Simulation summary

Crystal & Method & Remark & Adhesion energy [meV/Å²] & Interfacial distance [Å] & Interface dipole potential step [eV] \\
\hline
1L-HfSSe/1L-PtSeTe & r2SCAN+rVV10 & unreliable, as it has next to no gap & 14.5 & 3.63 & 0.158 \\
ZrSe2 on WSeTe & r2SCAN+rVV10 & unreliable, as it has next to no gap & 16.2 & 3.65 & 0.448 \\
1L-BiOI/1L-MoSeS & r2SCAN+rVV10 & - & 14.1 & 3.53 & -0.179 \\
GaSe on Bi2Te2S & r2SCAN+rVV10 & - & 12.87 & 3.656 & -0.042 \\